{"formula": "Al5As3Se3", "sg": "No. 25", "xc": "a model fitted to full electron-phonon transport (PBEsol, on bands fitted to HSE06's)", "n-type PF_max (averaged over directions, model fitted to full electron-phonon matrix elements) [μW/(cm K²)]": 12}